{"compound": "Al2NbPt", "space_group": "P4/mmm", "method": "HSE", "lowest zone-centre optic mode frequency (negative when imaginary) [cm⁻¹]": 94.45}
{"compound": "PTiV", "space_group": "Pnma", "method": "phonons alone in r²SCAN, at 300 K", "electronic mean free path ℓ at T = 300 K from r²SCAN, with any spin–orbit coupling correction included [nm]": 7.1, "resistivity due to phonon scattering at 300 K, calculated with the r2SCAN functional and any correction for spin-orbit interaction [micro-ohm cm]": 34.00}
{"compound": "h-InO3Y", "method": "r²SCAN+rVV10, averaged at 300 K", "direction-averaged hole mass [m_0]": 2.48}
{"compound": "CdMgO2", "space_group": "Cm", "system": "N replacing O (NO), Wyckoff site 2a, x = 0.31, y = 0, z = 0.46", "method": "r²SCAN with HSE06 band edges", "number of unpaired electrons (q = +1)": 2, "number of unpaired electrons (q = 0)": 1, "number of unpaired electrons (q = -1)": 0.00}